Computed values

Calculations on brownmillerite Ca₂Al₂O₅ with r²SCAN+rVV10 yield a volume of the unit cell of 403.2 Å³ and a number of atoms in the cell of 36.
Calculations on Mg₂Zn₃O₅ (R3̄m, #166) with SevenNet-0 (machine-learned potential) yield a volume of the conventional unit cell (hexagonal axes) of 298.8 Å³ and a number of formula units Z of 3.